Calculated properties

- Sc2InGaN4 (Amm2): r2SCAN+D3(BJ) static εr 11.7
- chekhovichite (Bi₂Te₂O₅(TeO₃)₂): DFT (r2SCAN) hole eff. mass (18° from a) 4.9 mₑ, b-axis hole mass mh,b 5.1 mₑ, effective mass of holes at 18° to the ab-plane normal 9.3 mₑ
- Zr2IrSi2 (Immm): DFT (r2SCAN) EFG Vzz (Zr) -0.68 ×10²¹ V/m², η of the EFG at Zr 0.52, modulus of the zirconium nuclear quadrupole coupling e²Qq/h 2.91 MHz, highest Zr NQR frequency 0.833 MHz, EFG Vzz (Si) 2.45 ×10²¹ V/m²
- SrTiSn₃ (P6₃/mmc): DFT (r2SCAN) EFG Vzz (Sr) 0.40 ×10²¹ V/m², η of the EFG at Sr 0.01, modulus of the strontium nuclear quadrupole coupling e²Qq/h 2.92 MHz, highest Sr NQR frequency 0.486 MHz, EFG Vzz (Ti) -2.70 ×10²¹ V/m², η of the EFG at Ti 0.02